First-principles data

Within r2SCAN+rVV10, Cu3TeI in P-3m1, #164 is found to have a total magnetic moment per formula unit of 0.00 μB. Within HSE06+D3, cubic perovskite KCaH3 is found to have a total magnetic moment of 0.00 μB per formula unit. Within LAK, RbNaZn2P2 in P-3m1, #164 is found to have a total magnetic moment per formula unit of 0.00 μB. RhPtPbSb in P3m1, #156 was studied in r2SCAN, where its net magnetisation per formula unit equals 0.00 μ_B. LiZn4AuSi4F30 in P1 was studied in r2SCAN+rVV10, where its net moment equals 0.00 μB/formula unit. HfMoC2 in R-3m, #166 was studied in r2SCAN, where its total magnetic moment equals 0.00 μB/formula unit. Cs4NiAl3O8 in P-4, #81 was studied in r2SCAN, where its net magnetic moment equals 0.00 μB/formula unit. Ni3Pt4In in Pmma, #51 was studied in r2SCAN, where its total spin moment per formula unit equals 3.57 μB. Within r2SCAN, Mg3TiO5 in P-1, #2 is found to have a net magnetisation per formula unit of 0.00 μ_B. Within optB88-vdW, HfMnGe in P-62m, #189 is found to have a magnetic moment of 2.45 μB per formula unit. Co2P in Fm-3m was studied in PBE, where its net moment per formula unit equals 0.00 μB. Within r2SCAN, Ruddlesden-Popper Ba2ZrO4 in I4/mmm is found to have a magnetic moment of 0.00 μB per formula unit. Within PBE, KNa5O3 in P21/m is found to have a net moment of 0.00 μB/formula unit. Within r2SCAN, cadmium metagermanate (CdGeO3) in R-3c, #167 is found to have a net magnetic moment of 0.00 μB per formula unit. Ti10NiAl4Sb in I422, #97 was studied in PBE, where its magnetic moment equals 0.00 μB per formula unit. Within r2SCAN, antiperovskite manganese nickel nitride in Pm-3m, #221 is found to have a total spin moment of 0.00 μB per formula unit. cubic cadmium peroxide was studied in r2SCAN, where its total moment μ_tot equals 0.00 μB per formula unit. zincblende manganese antimonide was studied in r2SCAN, where its total magnetic moment equals 4.0 μB per formula unit. Within PBEsol, Na2KVF6 in Fm-3m, #225 (remark: another spin order may be lower) is found to have a total magnetic moment of 2.0 μB per formula unit. Ir4GaAl3 in P4/mmm, #123 was studied in r2SCAN, where its total magnetic moment equals 0.00 μB per formula unit. barium thiocyanate (Ba(SCN)2) in C2/m, #12 was studied in r2SCAN, where its net moment per formula unit equals 0.00 μB. Ag2BiNi2V2O8(AsO4) in C2/c, #15 was studied in r2SCAN+U (remark: the magnetic order is undecided), where its magnetic moment equals 4.0 μB per formula unit. Within PBEsol, Fe4Se3S3 in R32 (remark: another spin order may be lower) is found to have a total spin moment per formula unit of 1.59 μB. Within OFR2, PtCo3Ag3Cu in P-4m2, #115 (remark: another spin order may be lower) is found to have a total spin moment of 5.68 μB/formula unit. V4IBr7 in P3m1 was studied in DD-r2SCANH (remark: not the ground state), where its net magnetic moment equals 12.0 μB/formula unit. Within r2SCAN, SrRh4Si3 in P4/mmm, #123 is found to have a total spin moment of 0.00 μB/formula unit. Within r2SCAN+rVV10, V2W3O14 in R-3m, #166 is found to have a total magnetic moment of 0.00 μB per formula unit. PbZrO4 in I41/a, #88 was studied in HSEsol, where its total magnetic moment equals 0.00 μB/formula unit. LiTi2O3 in Immm was studied in r2SCAN, where its net magnetic moment equals 0.00 μB per formula unit. Ba2HfTaO6 in Fm-3m, #225 was studied in r2SCAN, where its total magnetic moment per formula unit equals 0.00 μB. Y7Pd3 in P63mc, #186 was studied in r2SCAN, where its magnetic moment equals 2.59 μB per formula unit. Within r2SCAN+rVV10, TlP4Cl in P21/m is found to have a net moment of 0.00 μB/formula unit.